According to r2SCAN, Ca3Ni3Si2 (Pnma) has a CIELAB lightness L* of 78, a colour parameter a* of 3, a yellowness (b*) of 11 and a chroma (C*_ab) of 12.
According to PBEsol, CaLaRh2Al4 (P2_1/m) has a ΔE_f of -0.72 eV per atom.
According to LDA, ZnRuGa (Pmmm) has a lowest q = 0 optical phonon frequency ν_opt (minus sign if imaginary) of 112.3 cm^-1.
At the r2SCAN level, Ac2FeN3 (Immm) shows an electron effective mass for density of states calculations of 1.3 m_e, an effective density of states at the conduction band edge at 300 K of 3.6e+19 per cm³, a splitting between the lowest CB and the next like-spin CB of 0.21 eV, a m_h of 1.2 m_e, a density of states effective mass of holes of 2.8 m_e and a 300 K effective density of valence-band states N_V of 1.2e+20 per cm³.
According to r2SCAN+rVV10, Tl (0001) on caesium chloride-type RuSi (110) has a work of separation (WoS) of 1.46 J m⁻², a work of adhesion (limited to the metal's work of cohesion) of 0.94 J m⁻², a wetting angle θ of 0 ° and a metal–substrate distance of 2.74 Å.
At the WC level, Pb replacing Bi (PbBi) in MgBi2O6 (P4_2/mnm) (Pb doping level: 25%) (remark: doubtful) shows a total magnetic moment per cell of 0.000 μ_B and a largest local magnetic moment (spin contribution) of 0.000 μ_B.
According to r2SCAN, In2Rh2O7 (Fd-3m) has a DOS at E_F of 0.38 per eV per atom.
At the HSE06 level, GaTeBr (Cmc2_1) shows a calculated electronic band gap of 2.93 eV.
According to r2SCAN+rVV10, Te2SO7 (Pmn2_1) has an average Bader volume per Te atom of 15.0 Å^3, an average Bader volume per S atom of 3.6 Å^3 and an average Bader volume per O atom of 14.7 Å^3.
At the r2SCAN with HSE06 band edges level, F on O's site in NdMoO4Br (P-1) (site 2i at 0.19 0.43 0.7) (remark: further charges may be stable; 4f levels left out) shows a (+/0) CTL above the VBM of 2.08 eV and a (+/0) CTL below the CBM of 0.98 eV.
At the r2SCAN level, HfNbCu (P4/nmm) shows a bulk elastic modulus of 145 GPa.
According to r2SCAN+rVV10, K2CaCu2Br6 (C2/m) has an average Bader volume per K atom of 23.6 Å^3, an average Bader volume per Ca atom of 13.6 Å^3, an average Bader volume per Cu atom of 16.4 Å^3 and an average Bader volume per Br atom of 40.0 Å^3.
According to r2SCAN, K2SiO2S (P-1) has an energy above the hull (EAH) of 63 meV/atom, a cohesive energy E_c of 4.62 eV per atom and a mass density of 2.33 g/cm^3.
According to r2SCAN+rVV10, LiCe2Br8 (C2/m) has a principal component of the electric field gradient at the lithium site of 0.06 ×10²¹ V/m², an asymmetry parameter η of the Li EFG tensor of 0.53, an absolute value of eQV_zz/h at the lithium nucleus of 0.055 MHz and a highest-frequency Li NQR line of 0.029 MHz.
According to r2SCAN, CrAsS (Pca2_1) has a m*_h,a of 0.61 m_e, a c-axis hole mass m_h,c of 0.88 m_e and a m_h* (∥ b) of 1.0 m_e.
At the r2SCAN level, Ni3Pt (Pmmn) shows a calculated energy gap including spin-orbit interaction of 0.00 eV.